DFT results

compound & space group & theory & result \\
\hline
LaYS2 & P4/mmm & DFT (r2SCAN) & hull distance 57 meV atom⁻¹; cohesive energy (E$_{coh}$) 5.79 eV per atom; Fermi-level density of states 0.54 per eV per atom; bare Sommerfeld coefficient 5.12 mJ/(mol K²); mass density 5.17 g/cm^3 \\
tetragonal Al2 Au1 Fe1 Ir2 Ti2 & P-4m2, No. 115 & DFT (r2SCAN) & hull distance 75 meV atom⁻¹; cohesive energy (E$_{coh}$) 5.59 eV per atom; Fermi-level density of states 0.46 per eV per atom; bare Sommerfeld coefficient 8.64 mJ/(mol K²); mass density 11.32 g/cm^3; energy of formation including the spin-orbit interaction -0.725 eV per atom \\